Simulation summary

Task: estimate the a photovoltaic cell's simulation (drift-diffusion, with HSE06's gap and AMSET on r2SCAN's bands) result for chalcopyrite GaCuSe2.
Answer: power conversion efficiency under 520 nm laser illumination 33.5 %, fill factor (FF) under a 520 nm laser 83 %, short-circuit current per unit incident power under 520 nm laser illumination 401 mA/W and open-circuit photovoltage under laser excitation at 520 nm 1.00 V